Calculated properties

ScCr6P4 (P-6m2) was studied in DFT-r2SCAN, where its mean Bader effective charge QB of Sc equals 1.63 e, its mean Bader effective charge QB of Cr equals 0.74 e and its mean Bader effective charge QB of P equals -1.51 e.